Simulation summary

Mn2 N5 Ti3 (space group I4/mmm) by r2SCAN → unit cell volume (20 atoms) 190.6 Å³, volume per atom 9.530 Å³